Simulation summary

| formula | space group | system | theory | remark | result |
|---|---|---|---|---|---|
| AlGa4N2As3 | R3m | [1-100] axis strained uniaxially by +2% | GGA-PBEsol | - | density of states within about 0.2 eV of the Fermi energy 0.070 states/eV per atom; ΔE vs. the undeformed cell 1.982 meV/atom; uniaxial stress (tension positive) 1.678 GPa |
| half-Heusler RuZrTe | - | 600 K | r²SCAN | - | lattice thermal conductivity 9.0 W m-1 K-1; κ_lat without phonon-isotope scattering 9.4 W m-1 K-1; lattice thermal conductivity including grain-boundary scattering (100 nm grains) 6.7 W m-1 K-1; lattice thermal diffusivity 4.6 mm²/s; volumetric specific heat at constant volume 1.97 MJ/(m³ K); heat-capacity-weighted anharmonic phonon linewidth as a percentage of frequency 0.76 |
| TaMnO4 | C2/m | - | r2SCAN+U | - | CBM effective mass 2.70 m0 |
| Fe2Cr3MgO8 | R3m | neutral missing oxygen atom (next to 2 Cr and 2 Fe), 28 atoms/cell | r²SCAN | - | density of states within about 0.4 eV of the Fermi energy 0.214 states/eV per atom; near-EF spin polarization 10.13 %; net magnetic moment of the simulation cell (spin only) 16.79 Bohr magnetons; largest local magnetic moment (spin contribution) 3.726 Bohr magnetons |
| Ba3Si2P4 | C2/c | - | r2SCAN+rVV10 | - | hole effective mass along the b axis 0.50 m0; hole band mass in a direction inclined at 17° to [001] 1.4 m0; hole effective mass at 17° from the a* axis 3.0 m0 |
| GdNO5H2 | P21 | - | AM05 | in its own antiferromagnetic order | magnetization M 0.00 μB/atom |
| Au7Al5 | C2/m | - | r²SCAN | - | Au 5d partial density of states at the Fermi level per eV per Au atom 0.067; Al 3p partial density of states at the Fermi level per eV per Al atom 0.29 |
| Y2AsSb | P63/mmc | (11-20) surface, 6.2 Å film | HSE | - | computed minimum direct band gap 0.519 eV |
| ZnNiPdSr | R3m | - | LDA | - | density of states within about 0.2 eV of the Fermi energy 0.641 states/eV per atom; Fermi-surface average of vF 4.300 10⁵ m/s |
| Pt9Cu2In | P4/mmm | neutral Cu-on-Pt antisite (site 2 of 4), 24-atom cell, from the pure elements | AM05 | doubtful: it includes the strain energy of another functional's geometry | E_form 0.18 eV |
| ErBi2O4Br | P4/mmm | - | r2SCAN shifted to the HSE06 gap | - | long-wavelength refractive index 2.27; ε∞ 5.16; refractive index n (λ = 589 nm) 2.36; birefringence Δn at long wavelengths 0.084; refractive-index anisotropy at 589 nm 0.085; direct optical absorption onset E_onset at 1 μm⁻¹ 3.06 eV |
| IrNbTa2 | P42/mmc | - | GGA-PBEsol | - | bulk resistivity at room temperature 28.4 μΩ cm |
| Sr7GeN6 | Pbcn | missing nitrogen atom, Wyckoff 8d, x = 0.04, y = 0.4, z = 0.36 | r2SCAN with HSE06 band edges | further charges may be stable | triple donor level (3+/2+) above Ev 0.53 eV; triple donor level (3+/2+) below Ec 1.63 eV; double donor level (2+/+) above Ev 0.89 eV; double donor level (2+/+) below Ec 1.26 eV; donor level (+/0) above Ev 2.14 eV; donor level (+/0) below Ec 0.01 eV |
| TiPu2Tl3Te6 | C2/m | - | r2SCAN+rVV10 | - | depth of the other spin channel's band edge below the valence band maximum 0.10 eV; energy of the other spin channel's band edge above the conduction band minimum 0.78 eV |
| GaCd2CuTe4 | I-42m | - | AFQMC on cohesion (with the RPA's size correction) | - | atomisation energy per atom calculated with AFQMC 2.72 eV atom⁻¹; correlation fraction of the cohesive energy (E_coh^corr/E_coh) 49 % |
| Rb3AsTeSeS2 | P21/c | (100) face | r²SCAN | - | surface IP 4.70 eV |